Simulation summary

Crystal & Method & Remark & p-SBH [eV] \\
\hline
Dy(0001) [P63/mmc]/Bi2Se3(0001) [R-3m] interface & r²SCAN+rVV10 with HSE06 band edges & this method failed a lab check: a barrier's change between two metals on one substrate; 4f levels left out & 1.01 \\